crystal  symmetry  theory  result
CoBr₃ (cobalt(III) bromide)  No. 12  r2SCAN+U+rVV10  average Co Bader charge 1.11 e; average Br Bader charge -0.37 e
actinium copper cobalt oxide (Ac₃Cu₂CoO₉)  No. 164  r2SCAN+U  density of states at the Fermi level with spin-orbit coupling 0.05 per eV per atom